Simulation summary

MnAl2O4 (space group Imma) | r2SCAN+U | entropy of lattice vibrations at 50 K 2.1 J/(mol K) | entropy of lattice vibrations at 100 K 14.7 J/(mol K) | entropy of lattice vibrations at 200 K 55.3 J/(mol K) | entropy of lattice vibrations at 298 K 98.0 J/(mol K) | entropy of lattice vibrations at 600 K 198.1 J/(mol K) | entropy of lattice vibrations at 1000 K 281.4 J/(mol K); vs experimental value: MnAl2O4 (cubic, Fd-3m): standard entropy = 103.8 J/(mol K) (298 K)
Nb4C2BiAs (space group P-6m2, no. 187) | DFT-r2SCAN | energy above the convex hull 84 meV per atom | atomization energy per atom 6.29 eV per atom | D(EF) 0.42 per eV per atom | bare Sommerfeld coefficient 7.92 mJ/(mol K²) | density 9.07 g/cm^3 | ΔEf with SOC -0.517 eV per atom